rhombohedral Sb (R-3m), +2% biaxial strain in the (10-10) plane, other dimensions held; PET-OMAD-S (machine-learned potential); E_strain: 6.536 meV/atom; mean in-plane normal stress in the tension-positive convention: 1.699 GPa
orthorhombic CaTiO3 (Pnma), +2% biaxial strain in the (001) plane; SevenNet-l3i5 (machine-learned potential); E_strain: 8.421 meV/atom; mean in-plane normal stress in the tension-positive convention: 5.779 GPa
cubic Rb2S, -0.8% isotropic strain within the (001) plane; PBE+D3(BJ); E_strain: 0.581 meV/atom; mean in-plane normal stress in the tension-positive convention: -0.275 GPa
tetragonal rutile SnO2, -3% isotropic strain within the (001) plane; PBEsol+D3; E_strain: 19.65 meV/atom; mean in-plane normal stress in the tension-positive convention: -8.767 GPa
alpha-Al, +0.5% isotropic strain within the (110) plane; DFT-PBEsol (remark: doubtful: the k-mesh, or the interpolation on it, may be too coarse); E_strain: 0.185 meV/atom; mean in-plane normal stress in the tension-positive convention: 0.609 GPa
IrSi (P213), +1% uniaxial strain along [001]; DFT (r2SCAN); E_strain: 0.980 meV/atom; uniaxial stress σ (positive in tension): 2.372 GPa
GeSi2 (C2/m), -3% axial strain in the [100] direction; Tersoff (force field); E_strain: 8.259 meV/atom; uniaxial stress σ (positive in tension): -4.142 GPa
In3Ga3As5Sb (Pm), under +0.75% shear between [001] and [010]; DFT-PBE; E_strain: 0.111 meV/atom; shear stress component: 0.179 GPa
IrO2 (P42/mnm), +2.4% isotropic strain within the (001) plane; MACE-MPA-0 (machine-learned potential); E_strain: 14.17 meV/atom; mean in-plane normal stress in the tension-positive convention: 8.169 GPa
Cd2HgS3 (I-4m2), +2% biaxial strain in the (001) plane, other dimensions held; DFT (LDA); E_strain: 7.582 meV/atom; mean in-plane normal stress in the tension-positive convention: 2.621 GPa
LiLaVAs2 (Pmmm), +3.6% isotropic strain within the (100) plane; PET-OMat-S (machine-learned potential); E_strain: 17.26 meV/atom; mean in-plane normal stress in the tension-positive convention: 3.620 GPa
Al4PAs3 (R3m), (0001) in-plane biaxial strain of +3%, no out-of-plane cell relaxation; DFT (LDA); E_strain: 22.41 meV/atom; mean in-plane normal stress in the tension-positive convention: 5.129 GPa
strontiofluorite (SrF2), -1.6% isotropic strain within the (001) plane; PET-OMat-S (machine-learned potential); E_strain: 3.471 meV/atom; mean in-plane normal stress in the tension-positive convention: -2.103 GPa
hexagonal diamond Si (P63/mmc), +2.25% shear strain between [1-100] and [11-20]; WC; E_strain: 2.070 meV/atom; shear stress component: 1.438 GPa
rock-salt HfN (Fm-3m), +1.2% biaxial strain in the (110) plane; PET-MAD-S 1.6 (machine-learned potential); E_strain: 4.468 meV/atom; mean in-plane normal stress in the tension-positive convention: 5.025 GPa
rock-salt LiF, +3% axial strain in the [001] direction; DFT (r2SCAN); E_strain: 2.015 meV/atom; uniaxial stress σ (positive in tension): 3.292 GPa
shandite Ni3Sn2S2, +1.5% isotropic strain within the (0001) plane; PET-OMat-S (machine-learned potential); E_strain: 2.340 meV/atom; mean in-plane normal stress in the tension-positive convention: 1.371 GPa
rock-salt CdO, -0.8% axial strain in the [110] direction; PET-OMat-S (machine-learned potential); E_strain: 0.327 meV/atom; uniaxial stress σ (positive in tension): -0.945 GPa
TiTaSi4 (F222), -2% biaxial strain in the (010) plane; PET-OMat-S (machine-learned potential); E_strain: 16.29 meV/atom; mean in-plane normal stress in the tension-positive convention: -9.378 GPa
rock-salt ScN (Fm-3m), -1% uniaxial strain along [001]; PET-OMAD-S (machine-learned potential); E_strain: 1.350 meV/atom; uniaxial stress σ (positive in tension): -3.965 GPa
Li2O (Fm-3m), +2% biaxial strain in the (001) plane; PET-OMAD-S (machine-learned potential); E_strain: 4.223 meV/atom; mean in-plane normal stress in the tension-positive convention: 4.102 GPa
zinc-blende CdSe (F-43m), +0.5% isotropic strain within the (001) plane; bond-order (force field); E_strain: 0.285 meV/atom; mean in-plane normal stress in the tension-positive convention: 0.296 GPa
Ti (P6/mmm), +0.5% uniaxial strain along [1-100]; PET-OMAD-S (machine-learned potential); E_strain: 0.184 meV/atom; uniaxial stress σ (positive in tension): 0.761 GPa
P, isolated sheet, +1.6% uniaxial strain along the shortest lattice vector; DFT-PBEsol; E_strain: 2.298 meV/atom; 2D uniaxial stress σ (positive in tension): 1.235 N/m
B2AsSb (P-4m2), (001) in-plane biaxial strain of +2%, no out-of-plane cell relaxation; DFT (r2SCAN); E_strain: 10.94 meV/atom; mean in-plane normal stress in the tension-positive convention: 5.343 GPa
2H-SiC (P63mc), (0001) in-plane biaxial strain of +3%, no out-of-plane cell relaxation; EDIP (force field); E_strain: 32.47 meV/atom; mean in-plane normal stress in the tension-positive convention: 16.12 GPa
Janus SnSSe, +3% isotropic strain within the (0001) plane; PBEsol+D3(BJ); E_strain: 14.93 meV/atom; mean in-plane normal stress in the tension-positive convention: 3.375 GPa
Ta2AsP (Imm2), +4.5% axial strain in the [010] direction; DFT-PBE; E_strain: 20.60 meV/atom; uniaxial stress σ (positive in tension): 8.908 GPa
AlB2N2P (P3m1), -3% isotropic strain within the (0001) plane; LAK; E_strain: 28.75 meV/atom; mean in-plane normal stress in the tension-positive convention: -16.35 GPa
cubic SrCl2, -3% axial strain in the [111] direction; DFT (r2SCAN); E_strain: 2.569 meV/atom; uniaxial stress σ (positive in tension): -0.915 GPa
InAlN2 (R3m), +1.6% biaxial strain in the (0001) plane; PET-OMAD-S (machine-learned potential); E_strain: 6.416 meV/atom; mean in-plane normal stress in the tension-positive convention: 4.834 GPa
antifluorite Na2Te, -3% strain along the [001] axis, no transverse cell relaxation; DFT-PBEsol; E_strain: 3.114 meV/atom; uniaxial stress σ (positive in tension): -1.064 GPa